1. cubic Ni2CoGe (F-43m, cubic): SevenNet-0 (machine-learned potential) volume of the unit cell (16 atoms) 182.3 Å³
2. tetragonal lead zirconate titanate 50/50 (P4mm, tetragonal): MACE-MPA-0 (machine-learned potential) volume of the conventional unit cell (10 atoms) 146.8 Å³, volume per atom 14.68 Å³
3. ScGa3O6 (R3): PBEsol cell volume (hexagonal axes, Z = 3) 314.8 Å³, volume per atom 10.49 Å³
4. rhombohedral lunar caustic (R-3c, rhombohedral): SevenNet-l3i5 (machine-learned potential) volume of the unit cell (hexagonal axes) 421.1 Å³, number of atoms in the cell 30
5. AuIn2 (Fm-3m): PW91+SOC unit cell volume (12 atoms) 297.9 Å³
6. Mg3Zn3Ga2 (Cmcm): PET-OMAD-S (machine-learned potential) volume of the unit cell 568.4 Å³, number of formula units Z 4
7. Ga5P2As2Sb (I-4m2): LDA cell volume 442.2 Å³, number of atoms in the cell 20
8. SrLa5F17 (P1): r²SCAN unit-cell volume 328.4 Å³, number of atoms in the cell 23
9. monoclinic Ge3O4 (P2_1/c, monoclinic): rVV10 unit cell volume 191.9 Å³, number of formula units Z 2
10. hexagonal CuCo3 (P-6m2, hexagonal): MEAM (force field) unit cell volume (4 atoms) 45.23 Å³
11. orthorhombic In2Ga2As3Sb (Fmm2, orthorhombic): AM05 volume of the unit cell 879.6 Å³, number of formula units Z 4, volume per atom 27.49 Å³
12. tetragonal Rb2NaHgF6 (I4/m, tetragonal): r²SCAN volume of the conventional unit cell (20 atoms) 337.9 Å³
13. cubic Sr2HfPbO6 (Fm-3m, cubic): LAK unit cell volume (Z = 4) 590.7 Å³, volume per atom 14.77 Å³
14. tetragonal Hf3ZrCN3 (I4mm, tetragonal): r²SCAN unit cell volume (Z = 2) 191.1 Å³
15. monoclinic InClBr2 (Cm, monoclinic): LDA unit cell volume (Z = 4) 451.2 Å³, volume per atom 28.20 Å³
16. trigonal Nb2MoS2Se4 (P3m1, trigonal): vdW-DF2 unit cell volume 214.4 Å³, number of formula units Z 1